{"compound": "tetragonal FeAlGe", "space_group": "P4/nmm", "method": "vdW-DF3-opt1", "unit-cell volume (Z = 2) [Å³]": 84.28}
{"compound": "rhombohedral InAl3As2Sb2", "space_group": "R3m", "method": "PET-OMAD-S (machine-learned potential)", "unit-cell volume (hexagonal axes) [Å³]": 655.5, "number of formula units Z": 3}
{"compound": "rhombohedral magnesium bromide", "space_group": "R-3m", "method": "r²SCAN+rVV10", "unit-cell volume (hexagonal axes) [Å³]": 239.1, "number of formula units Z": 3, "volume per atom [Å³]": 26.57}
{"compound": "tetragonal vanadyl phosphate", "space_group": "P4/nmm", "method": "HSE06+D3", "unit-cell volume (Z = 2) [Å³]": 164.9}